Computed values

Formula; Functional; Remark; ion-relaxed inverse interfacial capacitance Ci⁻¹ [m²/F]; Interface contribution to EOT (relaxed ions) [Å]
P4/nmm LaOBr(001) deposited on Pm-3m NiAl(110); r2SCAN+rVV10; "an idealized interface; this method failed its lab check"; 7.3; 2.5